Simulation summary

According to r2SCAN meta-GGA, ScCoZn₃ in P1̄ has a μ0M of 0.080 T and a spin polarization at the Fermi level of -23 %. According to r2SCAN meta-GGA, FePdPtAg in P4mm has a μ0M of 0.77 T and a spin polarization at the Fermi level of -50 %. At the r2SCAN+U level, FeGaSbO6 in C2/c shows a μ0M of 0.12 T. According to r2SCAN meta-GGA, YFe₄B in P6/mmm has a μ0M of 1.24 T and a spin polarization at the Fermi level of -6 %.